Sc4Sb3Te (Cmmm), (010) surface | RPBE | adsorption energy of whole N2 in RPBE -0.14 eV